Simulation summary

According to DFT-r2SCAN, WBi6O12 [R-3] has a Pugh ratio (K/G) of 2.39, a longitudinal sound velocity of 3.37 km/s, a S-wave velocity VS of 1.75 km/s, a mean sound velocity vm of 1.95 km/s, a TD of 233 K and an amorphous limit of the lattice thermal conductivity of 0.61 W m-1 K-1.
At the DFT-r2SCAN level, SrRh2InSi [P4/nmm] (remark: metallic, and in good metals electrons carry most of the heat) shows a Pugh ratio (K/G) of 2.56, a longitudinal sound velocity of 4.84 km/s, a S-wave velocity VS of 2.45 km/s, a mean sound velocity vm of 2.75 km/s, a TD of 305 K and an amorphous limit of the lattice thermal conductivity of 0.75 W m-1 K-1.
At the DFT-r2SCAN level, Au2PtY3 [P4/mmm] (remark: metallic, and in good metals electrons carry most of the heat) shows a Pugh ratio (K/G) of 3.01, a longitudinal sound velocity of 3.74 km/s, a S-wave velocity VS of 1.79 km/s, a mean sound velocity vm of 2.02 km/s, a TD of 213 K and an amorphous limit of the lattice thermal conductivity of 0.51 W m-1 K-1.
At the DFT-r2SCAN level, K2UGeO6 [P42/m] shows a Pugh ratio (K/G) of 2.15, a longitudinal sound velocity of 4.57 km/s, a S-wave velocity VS of 2.45 km/s, a mean sound velocity vm of 2.74 km/s, a TD of 322 K and an amorphous limit of the lattice thermal conductivity of 0.82 W m-1 K-1.
According to DFT-r2SCAN, Au2FeZr6 [P-62m] (remark: metallic, and in good metals electrons carry most of the heat) has a Pugh ratio (K/G) of 3.74, a longitudinal sound velocity of 4.09 km/s, a S-wave velocity VS of 1.82 km/s, a mean sound velocity vm of 2.05 km/s, a TD of 224 K and an amorphous limit of the lattice thermal conductivity of 0.58 W m-1 K-1.
According to DFT-r2SCAN, VYSr2O6 [C2/m] has a Pugh ratio (K/G) of 2.67, a longitudinal sound velocity of 6.69 km/s, a S-wave velocity VS of 3.34 km/s, a mean sound velocity vm of 3.75 km/s, a TD of 472 K and an amorphous limit of the lattice thermal conductivity of 1.3 W m-1 K-1.
According to DFT-r2SCAN, Sn8Fe7 [P2/m] (remark: metallic, and in good metals electrons carry most of the heat) has a Pugh ratio (K/G) of 1.66, a longitudinal sound velocity of 4.34 km/s, a S-wave velocity VS of 2.51 km/s, a mean sound velocity vm of 2.79 km/s, a TD of 314 K and an amorphous limit of the lattice thermal conductivity of 0.75 W m-1 K-1.
According to r2SCAN+U, BaLa2Fe2O7 [I4/mmm] has a Pugh ratio (K/G) of 1.99, a longitudinal sound velocity of 6.37 km/s, a S-wave velocity VS of 3.49 km/s, a mean sound velocity vm of 3.89 km/s, a TD of 487 K and an amorphous limit of the lattice thermal conductivity of 1.3 W m-1 K-1.
At the DFT-r2SCAN level, MnCa3N3 [P63/m] shows a Pugh ratio (K/G) of 1.76, a longitudinal sound velocity of 6.89 km/s, a S-wave velocity VS of 3.92 km/s, a mean sound velocity vm of 4.36 km/s, a TD of 516 K and an amorphous limit of the lattice thermal conductivity of 1.3 W m-1 K-1.
According to DFT-r2SCAN, Fe5MoTi2B2 [P4/mbm] (remark: metallic, and in good metals electrons carry most of the heat) has a Pugh ratio (K/G) of 1.61, a longitudinal sound velocity of 8.08 km/s, a S-wave velocity VS of 4.70 km/s, a mean sound velocity vm of 5.22 km/s, a TD of 706 K and an amorphous limit of the lattice thermal conductivity of 2.0 W m-1 K-1.
According to DFT-r2SCAN, YCo2Sn2 [P21/m] (remark: metallic, and in good metals electrons carry most of the heat) has a Pugh ratio (K/G) of 3.33, a longitudinal sound velocity of 3.98 km/s, a S-wave velocity VS of 1.84 km/s, a mean sound velocity vm of 2.07 km/s, a TD of 230 K and an amorphous limit of the lattice thermal conductivity of 0.59 W m-1 K-1.
According to DFT-r2SCAN, Ga4Pd3RhLa2 [P-4m2] (remark: metallic, and in good metals electrons carry most of the heat) has a Pugh ratio (K/G) of 4.45, a longitudinal sound velocity of 4.16 km/s, a S-wave velocity VS of 1.73 km/s, a mean sound velocity vm of 1.96 km/s, a TD of 217 K and an amorphous limit of the lattice thermal conductivity of 0.59 W m-1 K-1.
At the r2SCAN+U level, CoAg7F12 [P-1] shows a Pugh ratio (K/G) of 4.38, a longitudinal sound velocity of 3.37 km/s, a S-wave velocity VS of 1.41 km/s, a mean sound velocity vm of 1.60 km/s, a TD of 198 K and an amorphous limit of the lattice thermal conductivity of 0.60 W m-1 K-1.
At the DFT-r2SCAN level, Sc2MnSe2S2 [Cm] shows a Pugh ratio (K/G) of 1.81, a longitudinal sound velocity of 5.14 km/s, a S-wave velocity VS of 2.90 km/s, a mean sound velocity vm of 3.22 km/s, a TD of 345 K and an amorphous limit of the lattice thermal conductivity of 0.78 W m-1 K-1.
At the r2SCAN+rVV10 level, BiAg4Sr2Sb3 [P-4m2] (remark: metallic, and in good metals electrons carry most of the heat) shows a Pugh ratio (K/G) of 3.06, a longitudinal sound velocity of 3.38 km/s, a S-wave velocity VS of 1.62 km/s, a mean sound velocity vm of 1.82 km/s, a TD of 182 K and an amorphous limit of the lattice thermal conductivity of 0.42 W m-1 K-1.
At the r2SCAN+U level, Mn3Cr3Sn2O16 [Cm] shows a Pugh ratio (K/G) of 2.12, a longitudinal sound velocity of 6.77 km/s, a S-wave velocity VS of 3.64 km/s, a mean sound velocity vm of 4.07 km/s, a TD of 542 K and an amorphous limit of the lattice thermal conductivity of 1.6 W m-1 K-1.